DFT results

Calculations on tetragonal Ta3B2 (space group P4/mbm) with DFT (r2SCAN) yield a unit-cell volume of 125.6 Å³, a number of formula units Z of 2 and a volume per atom of 12.56 Å³.

Calculations on Cd3Hg3S3TeSe2 (space group P31m) with DFT (PBE) yield a cell volume V of 350.9 Å³, a number of formula units Z of 1 and a volume per atom of 29.24 Å³.

With DFT (r2SCAN), we obtain for monoclinic NbNd2KO6 (space group C2/m) a volume of the unit cell of 605.6 Å³ and a number of formula units Z of 4.

With DFT (PBEsol), we obtain for trigonal CrMnSnO6 (space group P312) a volume of the conventional unit cell of 90.99 Å³ and a number of atoms in the cell of 9.